rhombohedral CaCl6Cr (No. 146) was studied in r2SCAN+rVV10, where its unit-cell volume (hexagonal axes) equals 599.3 Å³, its number of formula units Z equals 3 and its volume per atom equals 24.97 Å³.

Within HSE06, NbCoSi (R-3m) is found to have a volume of the conventional unit cell (hexagonal axes, 18 atoms) of 268.0 Å³.

Se (C2/m) was studied in r2SCAN+D3(BJ), where its unit cell volume (6 atoms) equals 134.5 Å³.

Within PBE, Ag3Cu3Bi2 (Pmm2) is found to have a unit cell volume (8 atoms) of 153.5 Å³ and a volume per atom of 19.18 Å³.

Within r2SCAN, tetragonal Hf5ScSi4 (No. 83) is found to have a volume of the conventional unit cell (10 atoms) of 180.6 Å³ and a volume per atom of 18.06 Å³.

Within PBEsol, hexagonal AcI3 (No. 176) is found to have a unit cell volume (Z = 2) of 324.3 Å³ and a volume per atom of 40.53 Å³.

Within PW91, CaF2-type Ga2Pt is found to have a cell volume of 219.7 Å³ and a number of atoms in the cell of 12.

TaRhSi (Pnma) was studied in PBE, where its conventional cell volume equals 177.0 Å³ and its number of formula units Z equals 4.

Within r2SCAN, cubic CIrMn3 (No. 221) is found to have a unit cell volume (5 atoms) of 60.00 Å³.

TiNbGe (P4/nmm) was studied in PBEsol, where its cell volume (Z = 2) equals 95.81 Å³.

tetragonal Br2Cl4Cs2Hf (No. 139) was studied in LDA, where its unit cell volume equals 525.6 Å³ and its number of atoms in the cell equals 18.

Within PET-OMat-S (machine-learned potential), trigonal BaCaIrZn6 (No. 156) (remark: doubtful: it relaxed to a cell whose proportions differ from the given one's by over 8%) is found to have a unit cell volume (9 atoms) of 185.5 Å³ and a volume per atom of 20.61 Å³.

Within r2SCAN+rVV10, triclinic C22H30CuN4O14S2 (No. 2) is found to have a unit cell volume (73 atoms) of 663.6 Å³.

monoclinic Ag3CuSn2Y4 (No. 8) was studied in GAM (remark: doubtful: it relaxed to a cell whose proportions differ from the given one's by over 8%), where its volume of the conventional unit cell equals 478.4 Å³ and its number of atoms in the cell equals 20.

Within PET-OMAD-S (machine-learned potential), cubic FLi (No. 225) is found to have a unit cell volume of 64.12 Å³, a number of formula units Z of 4 and a volume per atom of 8.015 Å³.

alpha-HgS was studied in PBEsol, where its unit-cell volume (6 atoms) equals 140.0 Å³.